Calculated properties

CH3CsN2O [P212121] by r²SCAN+rVV10 -> vib. entropy (50 K) 24.0 J/(mol K), vib. entropy (100 K) 56.8 J/(mol K), vib. entropy (200 K) 103.2 J/(mol K), vib. entropy (298 K) 137.6 J/(mol K), vib. entropy (600 K) 218.4 J/(mol K), vib. entropy (1000 K) 294.4 J/(mol K)
hexagonal Cs2NaFeF6 [R-3m] by r²SCAN+U -> constant-volume heat capacity at 50 K 71 J/(mol K), constant-volume heat capacity at 100 K 136 J/(mol K), constant-volume heat capacity at 200 K 199 J/(mol K), constant-volume heat capacity at 298 K 223 J/(mol K), constant-volume heat capacity at 600 K 242 J/(mol K), constant-volume heat capacity at 1000 K 247 J/(mol K)
TaCo6Zn5 [Cmmm] by r2SCAN -> ΔE_hull 101 meV atom⁻¹, cohesive energy of the solid 3.65 eV per atom, N(E_F) 0.46 per eV per atom, unenhanced Sommerfeld coefficient γ 13.1 mJ/(mol K²), calculated density 9.78 g/cm³, ΔE_f with SOC -0.011 eV per atom
PdCu6Ag [P4/mmm] by r2SCAN -> ΔE_hull 42 meV atom⁻¹, cohesive energy of the solid 3.80 eV per atom, N(E_F) 0.24 per eV per atom, unenhanced Sommerfeld coefficient γ 4.64 mJ/(mol K²), calculated density 9.78 g/cm³
Cr4BC [Fdd2] by PBEsol+DMFT -> Sommerfeld coefficient γ 14.466 mJ/(mol K²)
Ag2SrNaTe4 [I4mm] by r²SCAN+rVV10 -> ΔE_hull 9 meV atom⁻¹, cohesive energy of the solid 3.19 eV per atom, N(E_F) 0.20 per eV per atom, unenhanced Sommerfeld coefficient γ 3.84 mJ/(mol K²), calculated density 6.24 g/cm³, ΔE_f with SOC -0.757 eV per atom
GaPdSr4 [C2/c] by r2SCAN -> ΔE_hull 52 meV atom⁻¹, cohesive energy of the solid 2.71 eV per atom, N(E_F) 0.56 per eV per atom, unenhanced Sommerfeld coefficient γ 7.92 mJ/(mol K²), calculated density 3.97 g/cm³
Pt2Sn3(s) by r2SCAN -> volumetric change from elements to compound -4.70 %, energy of formation ΔE_f -283.5 kJ/mol, energy relative to the lowest-energy decomposition products -3.10 kJ/mol, elastic modulus (E) 96.5 GPa, bulk elastic modulus 119 GPa, shear modulus (μ) 35 GPa